compound, space group, method, result
PbNpZrO6, P-31c, r2SCAN, cell volume V 284.6 Å³; number of formula units Z 2
NbW2CN2, "C2, monoclinic", PBEsol, unit-cell volume (12 atoms) 123.8 Å³
Y6In5Sn, "Immm, orthorhombic", r2SCAN, conventional cell volume 637.2 Å³; number of formula units Z 2; volume per atom 26.55 Å³
Ga4Al2N3As3, P3m1, PBEsol, conventional cell volume (12 atoms) 196.7 Å³
Zr4NbN5, R-3m, r2SCAN, conventional cell volume (hexagonal axes) 353.5 Å³; number of formula units Z 3; volume per atom 11.78 Å³
α-Li3BN2, -, r²SCANh, unit-cell volume (Z = 2) 110.5 Å³; volume per atom 9.210 Å³
Zr4CN2, "I-4m2, tetragonal", rev-vdW-DF2, unit cell volume (14 atoms) 197.5 Å³
Sc2SbTe, "R-3m, rhombohedral", rSCAN, "unit cell volume (hexagonal axes, 12 atoms) 306.7 Å³; volume per atom 25.56 Å³"
CuAu-type CuInS2, -, r2SCAN, conventional cell volume (Z = 1) 84.86 Å³; volume per atom 21.22 Å³
MoCoAl5, "P4/mmm, tetragonal", HSE06, conventional cell volume (Z = 1) 103.4 Å³
Fe3SeS2, "P-62m, hexagonal", r2SCAN, unit cell volume (Z = 2) 190.7 Å³
SrHF, "P42/mmc, tetragonal", r2SCAN, unit cell volume (12 atoms) 196.0 Å³; volume per atom 16.33 Å³